- BaLuTe2Br (P4/mmm): HSE06 volume of the conventional unit cell 185.2 Å³, number of atoms in the cell 5, volume per atom 37.03 Å³
- La3RhZn3SnGe (P-6): PBEsol unit cell volume 198.6 Å³, number of formula units Z 1, volume per atom 22.07 Å³
- K2CrSnF6 (C2/m): r2SCAN+U unit-cell volume 334.0 Å³, number of formula units Z 2, volume per atom 16.70 Å³
- IrCo2Ga (F-43m): PBEsol cell volume V (Z = 4) 195.8 Å³
- CaHF (P4/nmm): PBEsol cell volume 79.00 Å³, number of atoms in the cell 6
- Gd3Au2In (P-3m1): r2SCAN volume of the conventional unit cell 148.3 Å³, number of atoms in the cell 6, volume per atom 24.72 Å³
- Ca2Pt3Cu (R-3m): optB86b-vdW volume of the conventional unit cell (hexagonal axes, 18 atoms) 325.0 Å³
- Ag (Im-3m): r2SCAN cell volume V (2 atoms) 34.91 Å³